Calculated properties

| Compound | Symmetry | Functional | Remark | Result |
|---|---|---|---|---|
| NbO4Ru | Cmmm, #65 | DFT (PBEsol) | - | total spin moment 0.30 μB per formula unit |
| F2Mg9S8 | P-4m2, #115 | DFT (PBE) | - | total magnetic moment per formula unit 0.00 μB |
| TiTaCr4 | F-43m | r2SCAN meta-GGA | - | total spin moment per formula unit 0.00 μB |
| BrSe2Tl5 | I4/mcm, #140 | HSE06+D3 | - | magnetic moment 0.00 μB/formula unit |
| Fe3Ni6PdRh2 | Pmm2, #25 | HSE12s | doubtful: the cell isn't fully relaxed; another spin order may be lower | total magnetic moment per formula unit 18.37 μB |
| TlSc(SO4)2 | P-3m1 | r²SCAN+rVV10 | - | total magnetic moment per formula unit 0.00 μB |
| Co4CuFe3 | P4/mmm, #123 | r2SCAN meta-GGA | another spin order may be lower | net magnetisation per formula unit 15.36 Bohr magnetons |
| Fe2In2SbTe3 | Imm2, #44 | DFT (PBEsol) | another spin order may be lower | total magnetic moment 5.60 μB per formula unit |
| AsBi3In4 | P-43m, #215 | DFT (PBEsol) | - | total spin moment 0.00 μB/formula unit |
| LS2 (Li2Si2O5) | P1, #1 | DFT (PBEsol) | - | total spin moment per formula unit 0.00 μB |
| AgDySn | P63mc, #186 | DFT (PBEsol) | 4f moments left out | magnetic moment 0.00 μB/formula unit |
| Tl6WO12 | R-3 | r²SCAN+rVV10 | - | net magnetic moment 0.00 μB per formula unit |
| L11 CuNi | R-3m, #166 | r2SCAN meta-GGA | the magnetic order is undecided | net moment 0.00 μB/formula unit |
| VTe | Cmcm | r2SCAN meta-GGA | - | net magnetic moment 0.00 μB/formula unit |
| Mn2RuTi3 | P4/mmm, #123 | DFT (PBEsol) | - | net magnetic moment 0.98 μB/formula unit |
| BaNb7O9 | P4/mmm, #123 | r2SCAN meta-GGA | - | total spin moment 0.00 μB per formula unit |
| Co2NiAl | I-4m2 | mBEEF | - | magnetic moment per formula unit 3.15 μB |
| Cr3O6W | R-3, #148 | r²SCAN+U | - | magnetic moment 0.00 μB per formula unit |
| Mn5Sn2Si | Cmmm | BEEF-vdW | another spin order may be lower | magnetic moment per formula unit 3.0 μB |
| C2Co2LiO7 | Cc, #9 | PBE+U | another spin order may be lower | net moment 1.00 μB/formula unit |
| AuMnSi | F-43m, #216 | DFT (PBEsol) | another spin order may be lower | total spin moment 4.00 μB/formula unit |
| Co2HO6Sn | Cm, #8 | DFT (PBE) | - | net moment 1.0 μB/formula unit |
| CuGe3La3 | Imm2, #44 | r2SCAN meta-GGA | - | total spin moment 0.00 μB per formula unit |
| AgAs7Rb2 | R3, #146 | HSEsol | - | total magnetic moment 0.00 μB/formula unit |